* ordered Cd0.25Hg0.75Se in P-43m, #215: B1WC (remark: doubtful: it includes the strain energy of another functional's geometry) mixing enthalpy with respect to F-43m CdSe and F-43m HgSe 8.457 meV per atom